DFT results

K2CuUCl8 (P2/m); r2SCAN+U; ⟨V_Bader⟩(K) 22.5 Å³; ⟨V_Bader⟩(Cu) 18.9 Å³; ⟨V_Bader⟩(U) 17.7 Å³; ⟨V_Bader⟩(Cl) 35.0 Å³